First-principles data

Task: estimate the r2SCAN+D3(BJ) result for C16H6N4O4 (P21).
Answer: lowest q = 0 optical phonon frequency ν_opt (minus sign if imaginary) 26.55 cm^-1

Q: What does PBEsol give for niobium tungsten silicide (NbW3Si8) (Pmmm)?
A: The lowest q = 0 optical phonon frequency ν_opt (minus sign if imaginary) is 140.7 cm^-1, the λe-ph is 0.208 and the average distance an electron travels between collisions at room temperature is 11.67 nm.

Q: What does PBEsol give for GaAl3N3P (Amm2)?
A: The lowest q = 0 optical phonon frequency ν_opt (minus sign if imaginary) is 94.80 cm^-1.

Task: estimate the PBEsol result for cadmium germanium phosphide (CdGeP2) (I-42d) (on the lattice of CdGeAs2).
Answer: lowest q = 0 optical phonon frequency ν_opt (minus sign if imaginary) 65.57 cm^-1

Q: What does SevenNet-0 (machine-learned potential) give for AlB2-type calcium disilicide?
A: The lowest q = 0 optical phonon frequency ν_opt (minus sign if imaginary) is -45.62 cm^-1.

Task: estimate the r²SCAN result for D022 TaPd3 (I4/mmm) (+3.6% uniaxial strain along [100]).
Answer: lowest q = 0 optical phonon frequency ν_opt (minus sign if imaginary) 113.7 cm^-1

Q: What does r²SCAN give for Cr4PtGaS8 (F-43m)?
A: The lowest q = 0 optical phonon frequency ν_opt (minus sign if imaginary) is -123.7 cm^-1.

Q: What does r²SCAN give for sodium ruthenium fluoride (NaRuF6) (P312)?
A: The lowest q = 0 optical phonon frequency ν_opt (minus sign if imaginary) is 73.47 cm^-1.